Computed values

A (10-11)-oriented surface of rhombohedral B4C (terminated by half a plane of B, with C beneath, from the bulk band edges) was studied in HSE, where its surface ionization energy equals 7.2 eV.
amorphous TiO2-Ta2O5-Al2O3 (20.8 mol% Ta2O5 and 13.4 mol% Al2O3, balance TiO2) was studied in r²SCAN+rVV10 (remark: a learned potential made the glass), where its harmonic heat capacity (500 K) equals 0.561 J/(g K) and its harmonic heat capacity (600 K) equals 0.584 J/(g K).
Within r²SCAN+rVV10, amorphous Al2O3-SiO2 (31.9 mol% SiO2, balance Al2O3) (remark: a learned potential made the glass) is found to have a mean Born charge (Al) of 2.77 e, a mean Born charge (O) of -1.79 e and a mean Born charge (Si) of 3.17 e.
K6EuI8 (Fm-3m) was studied in r²SCAN+rVV10, where its field gradient Vzz (K) equals 0.32 ×10²¹ V/m², its field gradient's asymmetry (K) equals 0.61, its quadrupole coupling size (K) equals 0.468 MHz, its highest NQR line (K) equals 0.248 MHz and its field gradient Vzz (Eu) equals 0.00 ×10²¹ V/m².
Within BEEF-vdW, Pd3Au2In2 (C2/m) (on the lattice of Pd3Cu2In2) is found to have a density of states within about 0.2 eV of the Fermi level of 0.324 states/eV per atom.
half-Heusler HfPdSn (F-43m) (+2.4% biaxial strain in the (111) plane, other dimensions held) was studied in HSE, where its computed band gap equals 0.4 eV.
Within r²SCAN, a randomly substituted solid solution of Al0.933Mn0.067As (#216) is found to have a mean sizes of spin moments in atomic spheres (Mn) of 3.91 μB.
Electrons in CdZn4Te4Se (Imm2) was studied in r²SCAN with spin–orbit coupling, where its highest power factor over relaxation time (with a coefficient of at least 100 microvolt per K, 600 K) equals 3.5 ×10¹⁰ W/(m K² s) and its highest power factor over relaxation time (with a coefficient of at least 100 microvolt per K, 900 K) equals 7.4 ×10¹⁰ W/(m K² s).